Simulation summary

According to DFT (r2SCAN), CoPd<sub>5</sub>Se (P4/mmm) has a Co 3d PDOS per atom integrated over occupied states of 7.4, a Co 3d-band center vs. E<sub>F</sub> (occupied states) of -3.08 eV, a Pd 4d PDOS per atom integrated over occupied states of 9.3, a Pd 4d-band center vs. E<sub>F</sub> (occupied states) of -2.93 eV, a Se 4p PDOS per atom integrated over occupied states of 4.3 and a Se 4p-band center vs. E<sub>F</sub> (occupied states) of -5.56 eV.
According to DFT (r2SCAN), iron monoaluminide (Cm) has a Fe 3d PDOS per atom integrated over occupied states of 6.8, a Fe 3d-band center vs. E<sub>F</sub> (occupied states) of -2.64 eV, an Al 3p PDOS per atom integrated over occupied states of 2.4 and an Al 3p-band center vs. E<sub>F</sub> (occupied states) of -4.18 eV.
At the DFT (r2SCAN) level, CaSn(SO<sub>4</sub>)<sub>3</sub> (R3c) shows a Sn 5s PDOS per atom integrated over occupied states of 0.6, a VBM-referenced center of mass of the occupied Sn 5s partial DOS of -9.10 eV, a Sn 5p PDOS per atom integrated over occupied states of 1.0, a VBM-referenced center of mass of the occupied Sn 5p partial DOS of -6.82 eV, a S 3p PDOS per atom integrated over occupied states of 1.2 and a VBM-referenced center of mass of the occupied S 3p partial DOS of -6.06 eV.
At the DFT (r2SCAN) level, Y<sub>2</sub>HfAs<sub>3</sub> (P-3m1) shows an Y 4d PDOS per atom integrated over occupied states of 2.0, a Hf 5d PDOS per atom integrated over occupied states of 2.9, an As 4s PDOS per atom integrated over occupied states of 1.5, an As 4s-band center vs. E<sub>F</sub> (occupied states) of -11.40 eV, an As 4p PDOS per atom integrated over occupied states of 3.9 and an As 4p-band center vs. E<sub>F</sub> (occupied states) of -3.35 eV.
At the r²SCAN+rVV10 level, NaInGe<sub>2</sub>Cl<sub>8</sub> (P-1) shows a Cl 3p PDOS per atom integrated over occupied states of 5.4 and a VBM-referenced center of mass of the occupied Cl 3p partial DOS of -2.14 eV.
At the DFT (r2SCAN) level, Ni4GaGe (Pmc21) shows a Ge 4s PDOS per atom integrated over occupied states of 1.4, a Ge 4s-band center vs. E<sub>F</sub> (occupied states) of -9.92 eV, a Ge 4p PDOS per atom integrated over occupied states of 3.1 and a Ge 4p-band center vs. E<sub>F</sub> (occupied states) of -4.73 eV.
According to r²SCAN+rVV10, rhombohedral Cs3La3S8U (R-3m, #166) has a U 5f PDOS per atom integrated over occupied states of 2.8, a VBM-referenced center of mass of the occupied U 5f partial DOS of -0.94 eV, a S 3p PDOS per atom integrated over occupied states of 4.8 and a VBM-referenced center of mass of the occupied S 3p partial DOS of -2.63 eV.
At the DFT (r2SCAN) level, La<sub>2</sub>Mg<sub>5</sub> (Ibam) shows a La 5d PDOS per atom integrated over occupied states of 3.1, a La 5d-band center vs. E<sub>F</sub> (occupied states) of -1.12 eV, a La 4f PDOS per atom integrated over occupied states of 0.1 and a La 4f-band center vs. E<sub>F</sub> (occupied states) of -0.70 eV.
According to DFT (r2SCAN), Ti8Ga2C3N3 (P-3m1) has a C 2p PDOS per atom integrated over occupied states of 3.3, a C 2p-band center vs. E<sub>F</sub> (occupied states) of -3.35 eV, a N 2p PDOS per atom integrated over occupied states of 4.2 and a N 2p-band center vs. E<sub>F</sub> (occupied states) of -5.52 eV.
According to r²SCAN+rVV10, C<sub>6</sub>H<sub>6</sub>BrCuNO<sub>4</sub> (P2<sub>1</sub>/c) has a C 2p PDOS per atom integrated over occupied states of 2.4, a VBM-referenced center of mass of the occupied C 2p partial DOS of -5.57 eV, an O 2p PDOS per atom integrated over occupied states of 4.7, a VBM-referenced center of mass of the occupied O 2p partial DOS of -4.48 eV, a Br 4p PDOS per atom integrated over occupied states of 5.6 and a VBM-referenced center of mass of the occupied Br 4p partial DOS of -1.48 eV.
According to DFT (r2SCAN), Ni<sub>9</sub>AlAs<sub>2</sub> (P4/mmm) has an As 4p PDOS per atom integrated over occupied states of 3.7 and an As 4p-band center vs. E<sub>F</sub> (occupied states) of -5.99 eV.
According to DFT (r2SCAN), Tl<sub>2</sub>AgScF<sub>6</sub> (Fm-3m) has a Tl 6s PDOS per atom integrated over occupied states of 1.9, a VBM-referenced center of mass of the occupied Tl 6s partial DOS of -3.58 eV, a Tl 6p PDOS per atom integrated over occupied states of 0.4, a VBM-referenced center of mass of the occupied Tl 6p partial DOS of -4.29 eV, an Ag 4d PDOS per atom integrated over occupied states of 9.9 and a VBM-referenced center of mass of the occupied Ag 4d partial DOS of -0.70 eV.